Simulation summary

crystal  symmetry  functional  formation energy referenced to the C2 phases of GeSiO₄ and SnSiO₄ [meV atom⁻¹]
GeO₈Si₂Sn  P1  DFT-r2SCAN  -5.840